| Crystal | Symmetry | System | Functional | Result |
|---|---|---|---|---|
| CuNb₂O₆ (copper niobium oxide) | P-1 | at 300 K | r2SCAN meta-GGA | κL ∥ a (within one 100 nm grain) 7.1 W/(m·K); lattice thermal conductivity along the b axis within a single 100 nm grain 6.1 W/(m·K); intragrain lattice thermal conductivity along c for a grain size of 100 nm 4.7 W/(m·K) |
| Ba-Ir-Ni-Zn compound BaIrNiZn | R3m | - | MACE-MPA-0 (machine-learned potential) | softest optical mode frequency at q = 0 (negative if unstable) 45.53 cm⁻¹ |
| Mn-Ir-Ga compound MnIr₅Ga₄ | P4/mmm | - | r2SCAN meta-GGA | N(EF) 0.17 per eV per atom |
| SrCu3Ga2 | Cmcm | - | r2SCAN meta-GGA | average atomic basin volume of strontium from Bader analysis 19.6 Å3; average atomic basin volume of copper from Bader analysis 17.3 Å3; average atomic basin volume of gallium from Bader analysis 17.0 Å3 |